Computed values

compound; space group; system; theory; remark; result
rhombohedral barium manganese thorium oxide (Ba4Mn3ThO12); R-3m; -; r2SCAN+U shifted to the HSE06 gap; -; "ordinary index n_o at 589 nm (E ⊥ c) 2.20; real part of the refractive index for E ∥ c at 589 nm 2.31"
rhombohedral sodium thallium oxide (NaTlO2); R-3m; -; r²SCAN; without LO-TO splitting; ω_max(Γ) 436 1/cm
tetragonal FeCo8 intermetallic; I4/mmm; -; r²SCAN; -; "plasma frequency ω_p 7.06 eV; v_F,rms 5.43 ×10⁵ m/s; ρ_0λ product 7.15 ×10⁻¹⁶ Ω m²; lowest Drude plasma frequency 7.02 eV; maximum plasma energy ħω_p 7.16 eV; ρλ product along the best axis 6.39 ×10⁻¹⁶ Ω m²"
KSbBr2F4; P42/m; -; r²SCAN; -; formation energy from the elements -2.1 eV per atom
tetragonal uranium platinum carbide (U2PtC2); I4/mmm; -; r²SCAN; -; "magnitude of the spin contribution to the uranium magnetic moment in the presence of SOC 1.12 μ_B; net spin magnetisation including spin-orbit coupling 2.79 μB per formula unit"
Sb2Se2S; R3m; -; r2SCAN and r2SCAN+rVV10; -; ε_s 163
trigonal SrBa3Sb2O9; P-3m1; -; r²SCAN; -; formation energy from the elements -2.5 eV per atom
trigonal Ag5In3 intermetallic; P3m1; neutral vacant Ag site (site 4 of 5), 32-atom cell, Ag-rich; GGA-PBEsol; -; defect formation enthalpy ΔH_f 0.7 eV
monoclinic Ag4Au2In intermetallic; C2/m; -; r²SCAN; -; "V_zz(Ag) -6.02 ×10²¹ V/m²; asymmetry parameter η of the Ag EFG tensor 0.97; V_zz(In) 24.5 ×10²¹ V/m²; asymmetry parameter η of the In EFG tensor 0.77; abs(C_Q) for In 457 MHz; highest zero-field quadrupole resonance frequency of the In nuclei 72.4 MHz"
monoclinic barium zirconium molybdenum oxide (Ba3Zr2MoO9); C2/m; -; r2SCAN+U; -; "ratio of bulk to shear moduli (K/G) 1.76; longitudinal speed of sound 6.75 km s⁻¹; S-wave velocity V_S 3.84 km s⁻¹; mean sound velocity v_m 4.27 km s⁻¹; Debye temperature (Θ_D) 522 K; theoretical minimum κ_L 1.4 W/m·K"
triclinic C8H10Cu2I3NO2; P-1; -; r2SCAN+rVV10; -; formation energy from the elements -0.2 eV per atom
monoclinic silver indium bromide (Ag3InBr8); C2/m; -; r2SCAN+rVV10; -; "Ag 4d projected DOS at the Fermi level (states/eV per Ag atom) 0.69; In 5s projected DOS at the Fermi level (states/eV per In atom) 0.001; In 5p projected DOS at the Fermi level (states/eV per In atom) 0.012; Br 4p projected DOS at the Fermi level (states/eV per Br atom) 0.60"
tetragonal MgCsRbBr2Cl2; I4mm; -; GGA-PBEsol; -; bulk elastic modulus 19 GPa
monoclinic Sc4GeAsTe2; P2/m; -; r²SCAN; -; formation energy from the elements -1.4 eV per atom
triclinic lithium tungsten oxide (Li2W2O7); P-1; -; r2SCAN+U; -; magnetic moment 0.0 μB/atom
orthorhombic barium iron fluoride (BaFeF4); Cmc21; -; PBEsol+U; -; "single-crystal elastic constant C44 19.5 GPa; single-crystal elastic constant C55 27.7 GPa; single-crystal elastic constant C66 24.4 GPa"
LaNi6Ga6; Immm; -; r²SCAN; -; "lightness (L*) 77; CIELAB red-green coordinate a* 3; CIELAB b* (+ yellow, − blue) 4; CIELAB chroma C* 5"
cubic CrAl intermetallic; Fd-3m; -; HSE; HSE06's gap comes out well under the semilocal one, so its electrons may have settled in another state; calculated band gap 0.2 eV
WNi4/GaSb(001); -; -; r2SCAN with HSE06 band edges; this method failed its lab check; "Schottky barrier Φ_n 0.46 eV; Schottky barrier Φ_p 0.07 eV"
monoclinic lithium strontium iron nitride (LiSr2Fe2N3); C2/c; at 300 K; r²SCAN; -; "Λ_median of heat-carrying phonons 28 nm; median group velocity of heat-carrying phonons 2.9 km s⁻¹; median phonon scattering time for heat-carrying modes 9.3 ps"
In2AlN3; P-3m1; +2.4% biaxial strain in the (0001) plane, other dimensions held; PET-MAD-S 1.6 (machine-learned potential); -; "strain energy 19.89 meV/atom; direction-averaged in-plane stress σ_ip (positive for tension) 11.27 GPa"
tetragonal rubidium gold thallium phosphide (RbAu4TlP2); I-4; -; r2SCAN+rVV10 shifted to the HSE06 gap; -; "calculated onset–gap separation (E_onset − E_gap) 0.23 eV; photon energy hν at the 10 per micron onset of direct absorption 1.66 eV; direct absorption coefficient at 589 nm 41 per μm; η_max of an ideal 0.5 μm thick solar cell (direct transitions only) 24.8 %"
orthorhombic Na4SiSe4; Pnma; -; HSE; -; "calculated smallest direct band-gap energy E_g,dir 3.24 eV; calculated energy gap including spin-orbit interaction 3.23 eV"
monoclinic AgSbOSe; P21; -; r²SCAN; -; atomic volume 23 Å³/atom
YAgF4; P4/mmm; electrons; r2SCAN+SOC; -; "thermopower at 600 K for a doping level of 1e+18 cm⁻³ -513 μV/K; thermopower at 600 K for a doping level of 1e+19 cm⁻³ -317 μV/K; thermopower at 600 K for a doping level of 1e+20 cm⁻³ -138 μV/K"
tetragonal Hf3Te2(001) on a cubic AlAs(100) substrate; -; -; r2SCAN+rVV10; -; "shortest interfacial contact distance 3.00 Å; interface dipole -0.693 eV"
monoclinic lithium vanadium sulfide (LiVS3); Cm; -; r²SCAN; -; hole effective mass (harmonic mean over directions) 1.710 m0
a-Ta0.6Nb0.4O2.5 on top of 4H-SiC; -; -; dielectric-dependent PBE0; a learned potential made the glass; calculated electronic band gap of the insulating layer 5.425 eV
triclinic MnP2S8; P-1; -; r2SCAN+rVV10; -; "single-crystal elastic constant C44 22.0 GPa; single-crystal elastic constant C55 19.2 GPa; single-crystal elastic constant C66 13.9 GPa; single-crystal elastic constant C14 6.1 GPa; single-crystal elastic constant C15 -0.2 GPa; single-crystal elastic constant C16 2.7 GPa"
LiGaCl4; P21/c; -; r²SCAN; -; CBM effective mass 0.74 m0
triclinic PdTl4P2S8; P-1; -; r2SCAN+rVV10; -; "mean Tl Bader volume 29.5 Å^3; mean Pd Bader volume 17.6 Å^3; mean P Bader volume 10.1 Å^3; mean S Bader volume 26.9 Å^3"
rock-salt LiF(100) contacted by orthorhombic BaPd(010); -; -; r2SCAN+rVV10 with HSE06 band edges; this method failed a lab check: a barrier's change between two metals on one substrate; "Schottky barrier Φ_n 3.81 eV; Schottky barrier Φ_p 8.04 eV"